{"compound": "monoclinic Ga2Ge2O7 (100) surface", "space_group": "P2_1/c", "method": "r2SCAN", "surface energy [J/m2]": 0.55}
{"compound": "triclinic C4H14MnN8O6 (111) surface", "space_group": "P-1", "system": "outermost layer H (out of CH3N), subsurface O, a half-occupied layer of H, a half-occupied layer of H, a half-occupied layer of H, O, N, CH2N (out of CH3N) and CH", "method": "r²SCAN+rVV10", "surface energy [J/m2]": 0.29}
{"compound": "tetragonal Fe8Al intermetallic", "space_group": "I4/mmm", "system": "(101) slab", "method": "r2SCAN", "surface energy [J/m2]": 2.34}
{"compound": "cubic perovskite CsHgF3 (110) surface", "space_group": "Pm-3m", "system": "outermost layer a half-occupied layer of F, subsurface CsHgF", "method": "r2SCAN", "surface energy [J/m2]": 0.34}
{"compound": "orthorhombic NiPdGe (nickel palladium germanide)", "space_group": "Pnma", "system": "(210) slab, NSP calculation", "method": "r2SCAN", "surface energy [J/m2]": 1.36}
{"compound": "ZnGaAlTe4", "space_group": "I-4", "system": "(101) surface", "method": "r2SCAN", "surface energy [J/m2]": 0.36}
{"compound": "tetragonal Al2SbP (001) surface", "space_group": "I-42d", "system": "outermost layer a half-occupied layer of Al, subsurface SbP", "method": "r²SCAN+rVV10", "surface energy [J/m2]": 1.19}
{"compound": "orthorhombic Ba4P2O (131) surface", "space_group": "Cmce", "method": "r2SCAN", "surface energy [J/m2]": 0.52}
{"compound": "orthorhombic Cu3PSe2S2 (010) surface", "space_group": "Pmn2_1", "method": "r²SCAN+rVV10", "surface energy [J/m2]": 0.46}
{"compound": "Mg2CoH5", "space_group": "P4/nmm", "system": "(201) surface, no spin", "method": "r2SCAN", "surface energy [J/m2]": 0.77}
{"compound": "monoclinic Sr3Pd2Sn4 intermetallic", "space_group": "C2/m", "system": "(001) slab, outermost layer Sr, subsurface Sn", "method": "r2SCAN", "surface energy [J/m2]": 0.62}
{"compound": "orthorhombic MnPd3Ge2 (manganese palladium germanide)", "space_group": "Pnma", "system": "(001) slab", "method": "r2SCAN", "surface energy [J/m2]": 1.35}
{"compound": "monoclinic SbAsO4 (001) surface", "space_group": "P2_1/m", "system": "outermost layer Sb, subsurface 2 O", "method": "r²SCAN+rVV10", "surface energy [J/m2]": 0.26}
{"compound": "α-Cr2O3 (0001) surface", "system": "outermost layer Cr, subsurface 3 O", "method": "r²SCAN+U", "surface energy [J/m2]": 1.91}
{"compound": "monoclinic BaAg2SnS2Se2 (100) surface", "space_group": "C2", "system": "d_slab = 8.2 Å", "method": "mBEEF", "remark": "doubtful: it includes the strain energy of another functional's geometry", "surface energy [J/m2]": 0.19}
{"compound": "monoclinic CsAsCl4 (110) surface", "space_group": "P2_1", "method": "r2SCAN", "surface energy [J/m2]": 0.12}
{"compound": "hexagonal PrCuPb intermetallic", "space_group": "P6_3/mmc", "system": "(0001) slab, outermost layer a half-occupied layer of Pr, subsurface CuPb", "method": "r2SCAN", "surface energy [J/m2]": 1.13}
{"compound": "monoclinic MgGa2F6 (magnesium gallium fluoride)", "space_group": "C2/c", "system": "(11-1) slab, outermost layer a half-occupied layer of Ga2F2, subsurface Ga", "method": "r2SCAN", "surface energy [J/m2]": 0.44}
{"compound": "monoclinic Ta3Nb2Ge4 (tantalum niobium germanide)", "space_group": "P2_1/c", "system": "(100) slab", "method": "r2SCAN", "surface energy [J/m2]": 1.51}
{"compound": "tetragonal Fr4OCl2 (100) surface", "space_group": "I4/mmm", "system": "d_slab = 5.8 Å", "method": "r2SCAN", "surface energy [J/m2]": 0.07}
{"compound": "orthorhombic InO(OH)", "space_group": "Pmn2_1", "system": "(120) slab", "method": "r²SCAN+rVV10", "surface energy [J/m2]": 1.24}
{"compound": "rhombohedral La2CuGaO6 (lanthanum copper gallium oxide)", "space_group": "R32", "system": "(10-11) slab", "method": "r²SCAN+U", "remark": "may be polar", "surface energy [J/m2]": 1.40}
{"compound": "Ti5Te8", "space_group": "C2/m", "system": "(010) surface", "method": "r2SCAN", "surface energy [J/m2]": 0.39}
{"compound": "cubic RbNbO3 (rubidium niobium oxide)", "space_group": "Pm-3m", "system": "(211) slab", "method": "r²SCAN+rVV10", "surface energy [J/m2]": 0.76}
{"compound": "rhombohedral Ca2Pd6Si (calcium palladium silicide)", "space_group": "R-3m", "system": "(0001) slab, d_slab = 5.0 Å", "method": "PET-OMat-S (machine-learned potential)", "remark": "doubtful", "surface energy [J/m2]": 0.98}
{"compound": "rhombohedral ScZrN2 (scandium zirconium nitride)", "space_group": "R-3m", "system": "(11-20) slab, d_slab = 6.4 Å", "method": "PET-OMAD-S (machine-learned potential)", "surface energy [J/m2]": 2.92}
{"compound": "cubic Fe13Sn3 intermetallic", "space_group": "Pm-3m", "system": "(310) slab", "method": "r2SCAN", "surface energy [J/m2]": 1.76}
{"compound": "SrCa3Al2Ge2O12", "space_group": "Pm", "system": "(012) surface", "method": "r²SCAN+rVV10", "surface energy [J/m2]": 1.27}
{"compound": "monoclinic Y2Fe2Si2C (001) surface", "space_group": "C2/m", "system": "outermost layer YSi, subsurface Fe", "method": "r2SCAN", "surface energy [J/m2]": 1.30}
{"compound": "monoclinic ZnRuS4 (zinc ruthenium sulfide)", "space_group": "P2_1/c", "system": "(001) slab", "method": "r2SCAN", "surface energy [J/m2]": 0.75}
{"compound": "GeBr2", "space_group": "Fd-3m", "system": "(100) surface", "method": "r2SCAN", "surface energy [J/m2]": 0.05}
{"compound": "rhombohedral PbGd12In3O24 (lead gadolinium indium oxide)", "space_group": "R-3", "system": "(2-1-13) slab", "method": "r2SCAN", "surface energy [J/m2]": 1.15}